According to DFT-LDA, Hf2AlRu3 (P-3m1) has a unit cell volume of 90.25 Å³ and a number of atoms in the cell of 6.
At the r2SCAN meta-GGA level, BaSr2Si6N2O12 (P-3) shows a conventional cell volume (Z = 1) of 301.0 Å³.
At the r2SCAN meta-GGA level, Pb<sub>3</sub>C<sub>2</sub>Ge (P6<sub>3</sub>mc) shows a unit cell volume (12 atoms) of 273.9 Å³ and a volume per atom of 22.82 Å³.
At the DFT-LDA level, the hafnium chromium antimonide HfCrSb<sub>2</sub> (P-3m1) shows a conventional cell volume (4 atoms) of 84.64 Å³.
At the SevenNet-l3i5 (machine-learned potential) level, the iron cobalt boride FeCoB<sub>2</sub> (Pmc2<sub>1</sub>) shows a cell volume of 62.88 Å³ and a number of atoms in the cell of 8.
According to r2SCAN meta-GGA, the palladium aluminum protactinium oxide PdAlPaO<sub>6</sub> (P312) has a unit cell volume (Z = 1) of 103.3 Å³.
At the MACE-MPA-0+D3(BJ) (machine-learned potential) level, rhombohedral Bi2Se3 (R-3m) shows a cell volume V (hexagonal axes) of 424.3 Å³, a number of atoms in the cell of 15 and a volume per atom of 28.29 Å³.
According to PET-OMat-S (machine-learned potential), Ag2CdSiTe4 (Ama2) has a unit cell volume (32 atoms) of 1052 Å³ and a volume per atom of 32.86 Å³.
According to OFR2, fcc Ca (Fm-3m) has a unit cell volume of 166.5 Å³ and a number of atoms in the cell of 4.
According to rVV10, beta-UO<sub>3</sub> has a cell volume V (40 atoms) of 630.4 Å³.
At the r2SCAN meta-GGA level, the lithium iridium germanide Li<sub>3</sub>IrGe (R3m) shows a cell volume (hexagonal axes, 15 atoms) of 207.8 Å³.
According to r²SCAN+rVV10, the silver gold indium sulfide AgAuIn<sub>2</sub>S<sub>4</sub> (I-42m) has a unit cell volume of 383.7 Å³, a number of atoms in the cell of 16 and a volume per atom of 23.98 Å³.
According to r²SCAN+rVV10, SiSe2 (I-42d) has a unit cell volume of 306.8 Å³ and a number of atoms in the cell of 12.
At the PET-OMAD-S (machine-learned potential) level, the tantalum vanadium selenide TaVSe<sub>5</sub> (Pm) shows a cell volume V (Z = 1) of 196.3 Å³.
At the GGA-PBE level, MoSBr (F-43m) shows a conventional cell volume (Z = 16) of 1020 Å³.
At the r²SCAN+rVV10 level, KBa4As3O (I4/mcm) shows a cell volume of 1113 Å³ and a number of formula units Z of 4.
At the MACE-MPA-0 (machine-learned potential) level, the calcium magnesium titanium oxide CaMgTi<sub>2</sub>O<sub>6</sub> (Pmn2<sub>1</sub>) shows a unit cell volume (20 atoms) of 217.0 Å³.
According to r²SCAN+U, CuMgFeTiO<sub>5</sub> (P2<sub>1</sub>) has a conventional cell volume (Z = 2) of 202.7 Å³.
According to MACE-MPA-0 (machine-learned potential), InSb<sub>2</sub>AlN<sub>4</sub> (P3m1) has a cell volume V of 132.3 Å³, a number of atoms in the cell of 8 and a volume per atom of 16.54 Å³.
According to r2SCAN meta-GGA, Heusler TiRu<sub>2</sub>Sn has a cell volume V (16 atoms) of 245.4 Å³.
At the N12 level, the iron titanium telluride FeTi<sub>2</sub>Te<sub>4</sub> (C2/m) shows a conventional cell volume (14 atoms) of 285.8 Å³.
According to DFT-LDA, Pb2MgCdSn2Se6 (C2) has a unit cell volume of 607.0 Å³ and a number of atoms in the cell of 24.
According to DFT-LDA, the cesium potassium chloride Cs<sub>3</sub>KCl<sub>4</sub> (Im-3m) has a conventional cell volume of 477.8 Å³, a number of atoms in the cell of 16 and a volume per atom of 29.86 Å³.
According to RPBE, the Ni-Cu compound NiCu<sub>3</sub> (P-6m2) has a unit cell volume (Z = 1) of 48.16 Å³.